* monoclinic InGe$_{3}$N$_{3}$ (P2$_{1}$/m, no. 11): r2SCAN formation energy 0.0 eV/atom